Calculated properties

GFN1-xTB (tight binding) run on ScB7N8 (Amm2) finished: conventional cell volume = 277.5 Å³, number of formula units Z = 2, volume per atom = 8.670 Å³
MACE-MPA-0 (machine-learned potential) run on In2GaAlP4 (Cm) finished: unit cell volume (16 atoms) = 379.6 Å³